{"compound": "monoclinic Li3CeBi2Se6", "space_group": "No. 12", "method": "r2SCAN", "magnetisation [T]": 0.039}
{"compound": "Sc4Sb2PS", "space_group": "P2/m", "method": "r2SCAN", "shear modulus [GPa]": 53.1, "Young's modulus [GPa]": 132, "Poisson ratio": 0.24, "density [g/cm³]": 4.67, "hydrostatic bulk modulus [GPa]": 84.1, "universal anisotropy index": 0.51}
{"compound": "tetragonal AlSbO4", "space_group": "No. 109", "system": "600 K", "method": "r2SCAN", "frequency below which heat is carried in 100 nm grains (50%) [cm-1]": 130, "frequency below which heat is carried in 100 nm grains (90%) [cm-1]": 335}
{"compound": "tetragonal ordered ZnTe0.2Se0.8", "space_group": "No. 119", "system": "300 K", "method": "r2SCAN", "median free path (heat carriers) [nm]": 110, "median speed (heat carriers) [km/s]": 2.2, "median lifetime (heat carriers) [ps]": 49}
{"compound": "Cu2F5", "space_group": "C2/c", "system": "at 300 K", "method": "r2SCAN", "frequency below which heat is carried in 100 nm grains (50%) [cm-1]": 78, "frequency below which heat is carried in 100 nm grains (90%) [cm-1]": 226}
{"compound": "tetragonal Ba2RhZnN", "space_group": "No. 123", "method": "r²SCAN+rVV10", "states at the Fermi level per eV per atom of its element (Ba 5d)": 0.52, "states at the Fermi level per eV per atom of its element (Rh 4d)": 0.35, "states at the Fermi level per eV per atom of its element (Zn 3d)": 0.004, "states at the Fermi level per eV per atom of its element (N 2p)": 0.15}
{"compound": "rhombohedral RbLi2LaCl6", "space_group": "No. 148", "method": "PBEsol", "density [g/cm³]": 2.496, "mean distance to the nearest neighbour [Å]": 2.639, "lattice constant a [Å]": 6.665, "lattice constant c [Å]": 23.40, "mean distance from the La site to its 6 nearest neighbours [Å]": 2.762}
{"compound": "RbZnLuBr6", "space_group": "P312", "method": "PBEsol+D3(BJ)", "mean electron mass [m_e]": 0.52}
{"compound": "rhombohedral LaAlO3", "system": "H interstitial neighboring the H interstitial", "method": "HSE06", "binding energy (positive if they attract) (H_i(+1) + H_i(+1) → H_i–H_i(+2)) [eV]": 0.06, "binding energy (positive if they attract) (H_i(-1) + H_i(+1) → H_i–H_i(0)) [eV]": 1.92}
{"compound": "orthorhombic AuSe2", "space_group": "No. 28", "method": "r2SCAN", "mean Bader charge (Au) [e]": 0.11, "mean Bader charge (Se) [e]": -0.06}
{"compound": "orthorhombic ordered Sb2Se1.5S1.5", "space_group": "No. 26", "system": "(011) surface plane, top layer S, then Se, from the bulk band edges", "method": "HSE06", "surface electron affinity [eV]": 4.60}
{"compound": "zinc-blende CdS", "space_group": "F-43m", "system": "+3% biaxial strain in the (111) plane, other dimensions held", "method": "Stillinger-Weber (force field)", "energy relative to the unstrained cell [meV/atom]": 20.38, "mean in-plane stress, positive in tension [GPa]": 4.152}
{"compound": "hexagonal Hf2S", "space_group": "No. 194", "method": "r2SCAN", "remark": "metallic, and in good metals electrons carry most of the heat", "electronic thermal conductivity by Wiedemann Franz at 300 K [W/(m K)]": 17, "bulk over shear modulus": 1.72, "longitudinal sound speed [km/s]": 4.72, "transverse sound speed [km/s]": 2.70, "mean sound speed [km/s]": 3.00, "Debye temperature [K]": 332, "minimum lattice thermal conductivity [W/(m K)]": 0.78}
{"compound": "triclinic Ba4Fe4O11", "space_group": "No. 1", "method": "r²SCAN+U", "density [g/cm³]": 5.95, "energy above competing phases [meV/atom]": 14}
{"compound": "orthorhombic W2Ru5Ni", "space_group": "No. 38", "system": "+2% equibiaxial strain in (001)", "method": "r2SCAN", "volume [Å³/atom]": 14.0}
{"compound": "tetragonal Y2AgAu3Al4", "space_group": "No. 115", "system": "(001) surface plane, top layer a half layer of AgAu, then Al", "method": "r2SCAN", "work function [eV]": 4.12}
{"compound": "orthorhombic NiAuSn", "space_group": "No. 62", "method": "r2SCAN", "permittivity at 633 nm (ε1)": -3.5, "permittivity at 633 nm (ε2)": 18}
{"compound": "La4Bi2SbAs", "space_group": "P2/m", "method": "r²SCAN+rVV10", "interband ε2 (0.5 eV)": 6.6, "interband ε2 (0.75 eV)": 12, "interband ε2 (1 eV)": 12, "interband ε2 (1.25 eV)": 12, "interband ε2 (1.5 eV)": 11, "interband ε2 (2 eV)": 8.2}
{"compound": "orthorhombic ordered Mg0.5Zn0.5O", "space_group": "No. 26", "system": "Al atom occupying a Zn lattice site, at the chemical potential limit most favorable to the defect", "method": "r²SCAN with HSE06 band edges", "remark": "further charges may be stable", "formation energy with Fermi level in mid gap [eV]": -0.92}
{"compound": "DyPdSb", "space_group": "P63mc", "method": "HSE06", "undoped Seebeck coefficient (a, 300 K) [μV/K]": 0, "undoped Seebeck coefficient (a, 600 K) [μV/K]": 11, "undoped Seebeck coefficient (a, 900 K) [μV/K]": 20, "undoped Seebeck coefficient (c, 300 K) [μV/K]": -65, "undoped Seebeck coefficient (c, 600 K) [μV/K]": -71, "undoped Seebeck coefficient (c, 900 K) [μV/K]": -70}
{"compound": "trigonal Mg3B2I12", "space_group": "No. 147", "system": "(0001) surface plane", "method": "r2SCAN", "surface energy [J/m2]": 0.02}
{"compound": "hexagonal K3P", "space_group": "No. 194", "method": "PBEsol", "lowest optical phonon at the zone centre (negative if imaginary) [cm⁻¹]": 59.55}
{"compound": "hexagonal ZrCoGa", "space_group": "No. 189", "method": "r2SCAN", "elastic constant (C11) [GPa]": 241, "elastic constant (C12) [GPa]": 86.5, "elastic constant (C13) [GPa]": 116, "elastic constant (C33) [GPa]": 184, "elastic constant (C44) [GPa]": 94.1}
{"compound": "hexagonal Mg3BN3", "space_group": "No. 194", "system": "B antisite on the N site, 4e (0, 0, 0.08), under optimal growth conditions for forming this defect", "method": "r²SCAN with HSE06 band edges", "remark": "further charges may be stable", "formation energy with Fermi level in mid gap [eV]": 3.60}